Ag2GaAlS4 [I-4]; DFT-r2SCAN; shear elastic modulus 20.3 GPa; elastic modulus 55.4 GPa; lateral contraction ratio ν 0.37; D_calc 4.28 g/cm³; bulk modulus under hydrostatic loading 69.0 GPa; universal elastic anisotropy index 0.69
Ac2CdMnO6 [C2/m]; r2SCAN+U; V/N 13.5 Å³ per atom
Y3Sc2Al2N7 [C2/m]; DFT-PBEsol; unit-cell parameter a 5.575 Å; b-axis length 3.219 Å; cell parameter along the c axis 18.31 Å
La(SeO4)F [C2/m]; DFT-r2SCAN; V/N 17.1 Å³ per atom
ferroelectric LN, +0.5% (0001) biaxial strain; HSE06+BSE; exciton binding energy (lowest direct state) 0.706 eV; lowest bright exciton energy 4.554 eV; refractive index at λ = 589 nm from the Bethe–Salpeter equation 2.363 [experiment: unstrained LiNbO3 (R3c): refractive index 2.2 (average index)]
CsUNbO6 [P2_1/c]; DFT-r2SCAN; E_hull 0.0 meV per atom; cohesive energy 6.32 eV atom⁻¹; D_calc 5.43 g/cm³; ΔE_f with SOC -3.042 eV atom⁻¹
La4MgNi2 [Cc]; DFT-r2SCAN; Fermi-level DOS projected onto La 5d orbitals (per eV per La atom) 1.10; Fermi-level DOS projected onto La 4f orbitals (per eV per La atom) 0.11; Fermi-level DOS projected onto Ni 3d orbitals (per eV per Ni atom) 0.29
BaMg2Sb2 [I4/mmm]; DFT-r2SCAN; frequency of the lowest Γ-point optical mode (negative values denote imaginary frequencies) 49.14 cm^-1; direction-averaged lattice contribution to the thermal conductivity at 300 K 1.844 W/m-K; 300 K lattice thermal conductivity (LTC) transverse to the c axis 2.192 W/m-K; κ_L along the c axis at 300 K 1.147 W/m-K; orientation-averaged phonon thermal conductivity at 300 K for isotopically pure material 1.948 W/m-K
Pb3Zn3WO6(PO4)2 [P321]; DFT-r2SCAN; W 5d orbital occupancy per atom 3.0; centroid of the occupied W 5d PDOS (E_VBM = 0) -3.99 eV; P 3p orbital occupancy per atom 1.0; centroid of the occupied P 3p PDOS (E_VBM = 0) -5.12 eV; O 2p orbital occupancy per atom 5.1; centroid of the occupied O 2p PDOS (E_VBM = 0) -2.64 eV
Zr2FeAu [P4/mmm]; DFT-r2SCAN; absolute value of the spin moment μ_S at the Zr site (SOC included) 0.39 Bohr magnetons; absolute value of the spin moment μ_S at the Fe site (SOC included) 2.12 Bohr magnetons
Mn2(CN2)S2 [C2/m]; r2SCAN+rVV10; K_0 39 GPa
Sr2Ni4AlGe3 [P-4m2]; DFT-r2SCAN; nearest-neighbour bond length d(Ni–Ge) 2.40 Å; nearest-neighbour bond length d(Ni–Al) 2.45 Å; nearest-neighbour bond length d(Sr–Ni) 3.19 Å